r2SCAN gives tetragonal Sn3Ga4InBa2 in P-4m2, tetragonal a states at Fermi level with spin-orbit coupling of 0.28 per eV per atom.

r2SCAN + SOC gives tetragonal SnMnAu2 in P4/mmm, tetragonal an orbital moments (spins along c, Au) of 0.017 μB and an orbital moments (spins along a, Au) of 0.016 μB.